Calculated properties

DFT-r2SCAN run on WMoF₆ [Fm3̄m, #225] finished: volume of the unit cell = 546.2 Å³, number of atoms in the cell = 32
DFT-PBEsol run on Ta₂Mo₄C₃ [C2/m, #12] finished: volume of the conventional unit cell (Z = 2) = 228.4 Å³, volume per atom = 12.69 Å³
PET-OMat-S (machine-learned potential) run on Ni₄IrCu₂ [C2/m, #12] finished: unit cell volume (Z = 2) = 163.4 Å³
DFT-r2SCAN run on Ra3(PO4)2 [R-3m] finished: conventional cell volume (hexagonal axes, Z = 3) = 618.9 Å³
MACE-MPA-0 (machine-learned potential) run on Sr₂Nb₂O₇ [Cmc2₁, #36] finished: volume of the unit cell (Z = 4) = 638.0 Å³
DFT-HSE06 run on Mg₃IrAu₂ [P4/mmm, #123] finished: unit-cell volume (6 atoms) = 99.68 Å³
vdW-DF2 run on LiV3O8 [P21/m] finished: volume of the unit cell = 286.8 Å³, number of atoms in the cell = 24, volume per atom = 11.95 Å³
DFT-HSE06 run on Cs₂CdSnTeSe₃ [Cm, #8] finished: volume of the unit cell = 581.8 Å³, number of atoms in the cell = 16, volume per atom = 36.37 Å³
r²SCAN+rVV10 run on K₂Sc₆Te₉ [P6̄2m, #189] finished: conventional cell volume = 529.9 Å³, number of atoms in the cell = 17
PET-OMat-S (machine-learned potential) run on HfRhSi [Pnma] finished: cell volume = 190.3 Å³, number of formula units Z = 4
DFT-r2SCAN run on SrThO₃ [Pnma, #62] finished: cell volume V = 339.4 Å³, number of formula units Z = 4, volume per atom = 16.97 Å³
SevenNet-0 (machine-learned potential) run on Ba₄MgCdSn₂ [R3̄m, #166] finished: unit-cell volume (hexagonal axes) = 937.0 Å³, number of atoms in the cell = 24, volume per atom = 39.04 Å³
DFT-r2SCAN run on La₂MgGa₇ [P4̄m2, #115] finished: unit cell volume = 207.9 Å³, number of atoms in the cell = 10, volume per atom = 20.79 Å³
PET-OMAD-S (machine-learned potential) run on Al₂PAs [R3m, #160] finished: unit cell volume (hexagonal axes) = 259.6 Å³, number of formula units Z = 3
r²SCAN+U run on LaFeO₂(O₂) [P1̄, #2] finished: unit-cell volume (Z = 1) = 77.88 Å³
MACE-MPA-0 (machine-learned potential) run on InAlPSb [R3m] finished: volume of the unit cell (hexagonal axes) = 329.0 Å³, number of atoms in the cell = 12, volume per atom = 27.42 Å³